DFT results

compound; space group; functional; result
La-Mg-Pt-Zn compound La2MgPt4Zn3; No. 115; r2SCAN; "number of 3d electrons per zinc atom in filled states 9.9; barycentre of the filled part of the Zn 3d band referenced to the Fermi energy -7.38 eV"
Ba-Cu-Au-Sn compound Ba2CuAu3Sn4; No. 115; r2SCAN; "number of 5s electrons per tin atom in filled states 1.6; barycentre of the filled part of the Sn 5s band referenced to the Fermi energy -7.23 eV; number of 5p electrons per tin atom in filled states 3.2; barycentre of the filled part of the Sn 5p band referenced to the Fermi energy -2.72 eV"
FeGeIrO6; No. 163; r2SCAN+U; "number of 3d electrons per iron atom in filled states 5.6; barycentre of the filled part of the Fe 3d band referenced to the Fermi energy -7.02 eV; number of 4s electrons per germanium atom in filled states 0.6; barycentre of the filled part of the Ge 4s band referenced to the Fermi energy -8.52 eV; number of 4p electrons per germanium atom in filled states 0.9; barycentre of the filled part of the Ge 4p band referenced to the Fermi energy -6.22 eV"
CsAu(IO3)4; No. 5; r2SCAN; "number of 2p electrons per oxygen atom in filled states 4.9; mean energy of the filled oxygen 2p states measured from the valence band edge -2.15 eV"
Na3SrEu2Sb2As; No. 38; r2SCAN+rVV10; "number of 5d electrons per europium atom in filled states 1.4; number of 4f electrons per europium atom in filled states 7.0; barycentre of the filled part of the Eu 4f band referenced to the Fermi energy -0.31 eV; number of 5s electrons per antimony atom in filled states 1.6; barycentre of the filled part of the Sb 5s band referenced to the Fermi energy -9.19 eV; number of 5p electrons per antimony atom in filled states 4.3"
Pt8ZnAl2; C2/m; r2SCAN; "number of 5d electrons per platinum atom in filled states 9.1; barycentre of the filled part of the Pt 5d band referenced to the Fermi energy -3.48 eV; number of 3d electrons per zinc atom in filled states 10; barycentre of the filled part of the Zn 3d band referenced to the Fermi energy -7.29 eV; number of 3p electrons per aluminum atom in filled states 2.2; barycentre of the filled part of the Al 3p band referenced to the Fermi energy -5.03 eV"
Cs2TaBr4F2; No. 12; r2SCAN+rVV10; "number of 2p electrons per fluorine atom in filled states 5.5; mean energy of the filled fluorine 2p states measured from the valence band edge -6.56 eV"
CsPtIO6; P312; r2SCAN; "number of 5p electrons per cesium atom in filled states 6.0; mean energy of the filled cesium 5p states measured from the valence band edge -6.29 eV; number of 5d electrons per platinum atom in filled states 7.6; mean energy of the filled platinum 5d states measured from the valence band edge -3.40 eV; number of 5p electrons per iodine atom in filled states 1.5; mean energy of the filled iodine 5p states measured from the valence band edge -6.67 eV"